Calculated properties

formula, space group, system, method, remark, result
PoSe2, No. 12, -, r²SCAN's bands fitted to HSE06's (with spin-orbit coupling), -, "band gap of the bands used, in HSE06 with spin-orbit coupling 0.49 eV"
Na3HfV2Se6, No. 12, -, r²SCAN, -, field gradient Vzz (Hf) 6.76 ×10²¹ V/m²; field gradient's asymmetry (Hf) 0.04; quadrupole coupling size (Hf) 551 MHz; highest NQR line (Hf) 118 MHz; field gradient Vzz (V) -4.55 ×10²¹ V/m²; field gradient's asymmetry (V) 0.63
TbPd2Ge2, I4/mmm, "neutral Pd vacancy, Pd-rich", r²SCAN, -, unrelaxed formation energy 1.52 eV; change of net moment without 4f moments 0.0 μB
CsICl6, C2/c, -, r²SCAN+rVV10, -, nearest neighbours (I–Cl) 2.49 Å; nearest neighbours (Cs–Cl) 3.59 Å
SrB2O4, Pbcn, interstitial Sr, r²SCAN with HSE06 band edges, further charges may be stable, zero phonon line (hole capture at charge +1) 5.08 eV; relaxation energy (hole capture at charge +1) 2.03 eV; mean phonon energy (hole capture at charge +1) 89 meV; emission peak if radiative (hole capture at charge +1) 3.06 eV; emission width at 300 K (hole capture at charge +1) 1.03 eV
Ti3Sn2O10, Cmm2, -, r²SCAN, -, gap slope with pressure 10.0 meV/GPa; calculated gap slope with log volume -2.19 eV; calculated least direct gap slope with log volume -2.19 eV; hydrostatic bulk modulus 218 GPa
CeCoGa, No. 12, -, r²SCAN, -, field gradient Vzz (Co) 16.8 ×10²¹ V/m²; field gradient's asymmetry (Co) 0.05; quadrupole coupling size (Co) 171 MHz; highest NQR line (Co) 36.6 MHz; field gradient Vzz (Ga) -6.19 ×10²¹ V/m²; field gradient's asymmetry (Ga) 0.97
Ce2ZrSe5, No. 62, -, r²SCAN, -, "electrons per atom (filled shells, Ce 5d) 1.8; electrons per atom (filled shells, Ce 4f) 1.2; band centre from the valence band top (filled shells, Ce 4f) -0.31 eV; electrons per atom (filled shells, Zr 4d) 2.6; electrons per atom (filled shells, Se 4p) 4.6; band centre from the valence band top (filled shells, Se 4p) -2.92 eV"
SrCaSi2, No. 38, -, r²SCAN, -, field gradient Vzz (Sr) -1.06 ×10²¹ V/m²; field gradient's asymmetry (Sr) 0.45; quadrupole coupling size (Sr) 7.80 MHz; highest NQR line (Sr) 1.28 MHz; field gradient Vzz (Ca) -1.02 ×10²¹ V/m²; field gradient's asymmetry (Ca) 0.65
MnH2F6, No. 15, -, r²SCAN+U+rVV10, -, magnetisation 0.37 T
YCo2P2, No. 139, "(100) biaxial strain, ε = -2.4%", r²SCAN, -, "density of states within about 0.2 eV of the Fermi level 0.311 states/eV per atom; spin polarisation near the Fermi level 3.72 %; largest spin moment on one atom 0.832 μB; energy relative to the unstrained cell 17.71 meV/atom; mean in-plane stress, positive in tension -9.039 GPa"
C6H18MgN4O12S2, No. 2, -, r²SCAN+rVV10, -, field gradient Vzz (Mg) -0.45 ×10²¹ V/m²; field gradient's asymmetry (Mg) 0.36; quadrupole coupling size (Mg) 2.16 MHz; highest NQR line (Mg) 0.631 MHz; field gradient Vzz (S) -1.05 ×10²¹ V/m²; field gradient's asymmetry (S) 0.26
Sc3NiAl5, No. 189, -, r²SCAN, -, volume 17.6 Å³ per atom
alpha-BaCu2Se2, -, "vacant Se site, crystallographic site 4c, frac. coords. [0.34, 0.25, 0.46]", r²SCAN with HSE06 band edges, -, zero phonon line (electron capture at charge +2) 0.91 eV; relaxation energy (electron capture at charge +2) 0.31 eV; mean phonon energy (electron capture at charge +2) 13 meV; lower bound on the Huang Rhys factor (electron capture at charge +2) 23.9; classical barrier to nonradiative capture (electron capture at charge +2) 0.28 eV; emission peak if radiative (electron capture at charge +2) 0.60 eV
zinc tantalate (ZnTa2O6), No. 136, -, r²SCAN, -, energy above hull 7 meV/atom; cohesive energy 6.61 eV/atom; density 8.42 g/cm³; formation energy with spin-orbit coupling -2.783 eV/atom
CaPd2Si2, P4/nmm, -, r²SCAN, -, mean Bader basin volume (Ca) 13.2 Å³; mean Bader basin volume (Pd) 21.2 Å³; mean Bader basin volume (Si) 15.8 Å³